First-principles data

- K4BiSc3O8 in R-3m: r2SCAN meta-GGA conduction-band effective mass parallel to the ab plane 1.2 m₀, m_e*[001] 1.2 m₀
- Re₂Sb₄O₁₃ in P-1, no. 2: r2SCAN+rVV10 electron effective mass along an axis tilted 21 degrees from [10−1] 2.6 m₀, electron effective mass along an axis tilted 7 degrees from [101] 4.0 m₀, electron effective mass m* along a direction tilted 3° from the reciprocal axis b* 26 m₀
- RbCuCl₃ in Pbcn, no. 60: r2SCAN+rVV10 electron effective mass along [010] 8.3 m₀, m_e*[001] 14 m₀
- Cs₃LaPm₂Te₆ in C2/m, no. 12: r2SCAN+rVV10 electron effective mass along [010] 0.45 m₀, conduction-band effective mass along a 0.45 m₀, effective electron mass along c* 0.63 m₀